Calculated properties

[r²SCAN+rVV10] C6H16Cl2P2Sn (P-1): hole effective mass m_h* at 5° to the [11−1] axis = 1.9 m0, hole effective mass m_h* at 26° to the [1−10] axis = 5.4 m0, hole effective mass m_h* at 7° to the [011] axis = 22 m0
[r2SCAN] SrLaAg2 (P4/mmm): free-carrier plasma frequency = 4.20 eV, rms band velocity at the Fermi level = 5.00 ×10⁵ m/s, ρ_0λ product = 14.6 ×10⁻¹⁶ Ω m², ħω_p,min = 3.59 eV, maximum plasma energy ħω_p = 4.47 eV, resistivity scaling figure of merit ρλ for the best axis = 13.1 ×10⁻¹⁶ Ω m²
[r²SCAN+rVV10 shifted to the HSE06 gap] Ge2Se3S (Cm): 589 nm refractive index for polarization 48° off the c-axis = 2.37, principal refractive index at 589 nm (13° from a) = 2.49, refractive index at 589 nm for light polarized along b = 2.76
[r2SCAN] BaPd2SnSb (P4/nmm): Re(ε) at 633 nm = -7.5, imaginary part of the relative permittivity at 633 nm = 9.2
[r²SCAN+rVV10 with HSE06 band edges] ML zirconium triselenide contacted by platinum(100) (remark: the sheet didn't stay whole; this method failed a lab check: a barrier's change between two contacts, against spectra): φ_Bn = 0.247 eV, φ_Bp = 0.977 eV
[r2SCAN] Hf3S3Se2Te (P3m1) (remark: doubtful: it includes the strain energy of another functional's geometry): formation energy from the elements = -1.58 eV atom⁻¹
[r2SCAN] CaLa3Ag2 (Pmc21): average Bader volume of Ca = 17.4 Å^3, average Bader volume of La = 29.7 Å^3, average Bader volume of Ag = 40.2 Å^3
[BLYP] Pd3Si2 (R-3m), -1.2% biaxial strain in the (0001) plane: computed bandgap energy = 0.00 eV
[r2SCAN] CrRhIr2 (Amm2): Cr 3d orbital occupancy per atom = 5.0, mean energy of the filled chromium 3d states measured from the Fermi level = -2.49 eV, Rh 4d orbital occupancy per atom = 8.2, mean energy of the filled rhodium 4d states measured from the Fermi level = -3.41 eV, Ir 5d orbital occupancy per atom = 7.8, mean energy of the filled iridium 5d states measured from the Fermi level = -3.83 eV
[r2SCAN] L21 Ni2TaGa, (111)-oriented surface, NSP calculation: electron work function = 4.88 eV
[r2SCAN] Ba7Al4Sn9 (Fmm2): nearest-neighbour Al–Sn distance = 2.62 Å, nearest-neighbour Ba–Sn distance = 3.41 Å
[r²SCAN with HSE06 band edges] BaBi2B4O10 (P21/c), bismuth-site praseodymium (PrBi), crystallographic site 4e, x/a = 0.48, y/b = 0.18, z/c = 0.62 (remark: further charges may be stable): free-to-bound emission linewidth at 300 K (electron capture in charge state +1) = 0.74 eV
[optB86b-vdW] Fr2Na3I2Cl3 (Cm) (remark: doubtful: it includes the strain energy of another functional's geometry): excess enthalpy over a mechanical mixture of C2/m Fr2Na3I5 and C2/m Fr2Na3Cl5 = 14.17 meV per atom
[r²SCAN+rVV10] Fd-3m LaPt2(100) on P4/nmm BiOI(001): closest atomic contact across the interface = 3.30 Å
[r²SCAN+rVV10] Rb2Th2S5 (Cmce), at 600 kelvin: wavenumber below which modes carry 50% of the heat in a polycrystal with 100 nm grains = 37 cm-1, wavenumber below which modes carry 90% of the heat in a polycrystal with 100 nm grains = 130 cm-1
[PBEsol] Ni7GeSi6 (P4/mmm): formation energy from the elements = -0.36 eV atom⁻¹
[r2SCAN] IrB3 (P63/mmc): free-carrier plasma frequency = 7.15 eV, rms band velocity at the Fermi level = 6.44 ×10⁵ m/s, ρ_0λ product = 6.63 ×10⁻¹⁶ Ω m², ħω_p,min = 4.98 eV, maximum plasma energy ħω_p = 10.19 eV, resistivity scaling figure of merit ρλ for the best axis = 3.47 ×10⁻¹⁶ Ω m²
[r2SCAN] LaYAu2 (Amm2): single-crystal elastic constant C11 = 112 GPa, single-crystal elastic constant C12 = 63.3 GPa, single-crystal elastic constant C13 = 72.1 GPa, single-crystal elastic constant C22 = 97.3 GPa, single-crystal elastic constant C23 = 59.6 GPa, single-crystal elastic constant C33 = 117 GPa
[r2SCAN] BaSrIrO4 (I4mm): density of states at the Fermi level = 0.31 per eV per atom
[r²SCAN+rVV10 shifted to the HSE06 gap] KTlSiSeS2 (C2/m): principal refractive index at 589 nm (21° from a) = 2.37, refractive index at 589 nm for light polarized along b = 2.47, 589 nm refractive index for polarization 55° off the c-axis = 2.52
[r²SCAN+rVV10 with HSE06 band edges] Fd-3m LaNi2(110) on Fd-3m La2Hf2O7(110) (remark: this method failed a lab check: a barrier's change between two metals on one substrate): φ_Bn = 1.32 eV, φ_Bp = 4.58 eV
[r2SCAN] Sc10Ga3Ge3 (P-62m): mean atomic volume = 20.6 Å^3/atom
[N12] Pt6Ni2Al (C2/m), (100) surface, 8.1 Å film: net magnetic moment μ = 0.23 μB per atom
[r2SCAN] Zr2Cu4As5 (I4/mmm): mean atomic volume = 16.4 Å^3/atom
[r²SCAN+rVV10] Rb2Hg2PdBr8 (C2/m): 1D u_rms(Rb) at 298 K = 0.176 Å, 1D u_rms(Hg) at 298 K = 0.200 Å, 1D u_rms(Pd) at 298 K = 0.134 Å, 1D u_rms(Br) at 298 K = 0.176 Å
[PBEsol] TiW8 (I4/mmm): mean atomic volume = 15.6 Å^3/atom
[r²SCAN with spin–orbit coupling] Ag2In2SiS6 (Cc): intrinsic Seebeck coefficient at 900 K with DOS scattering = -802 μV K⁻¹
[r²SCAN+U] MnSiF6 (P21/c): V_zz at the Mn nucleus = -0.32 ×10²¹ V/m², asymmetry parameter of the electric field gradient at Mn = 0.41, magnitude of e²qQ/h at the Mn site = 2.51 MHz, highest Mn NQR frequency = 0.731 MHz, V_zz at the Si nucleus = -0.057 ×10²¹ V/m², asymmetry parameter of the electric field gradient at Si = 0.27
[r2SCAN] Zn2InTaN4 (Pmn21): mean atomic volume = 13.2 Å^3/atom
[r2SCAN] ScPt3Zn2 (P4/mmm): 400–700 nm absorption cross section per volume of a sphere in water in the small-particle limit = 18 μm²/μm³, 700–1350 nm absorption cross section per volume of a sphere in water in the small-particle limit = 4.2 μm²/μm³
[Boltzmann equation in the hybrid HSE06] CuCo2(PO4)2 (P-1) (remark: without scattering by spins): lattice thermal conductivity anisotropy ratio κ_max/κ_min at 300 K (BTE, HSE06) = 1.62, lowest principal lattice thermal conductivity (LTC) at 300 K from an HSE06 phonon BTE calculation = 6.61 W/(m·K), average lattice thermal conductivity at 300 K (HSE06) = 8.92 W/(m·K)
[PET-MAD-S 1.6 (machine-learned potential)] MgTiRuIr (F-43m), (111) plane strained biaxially by +2%: frequency of the lowest Γ-point optical mode (negative values denote imaginary frequencies) = 161.2 cm-1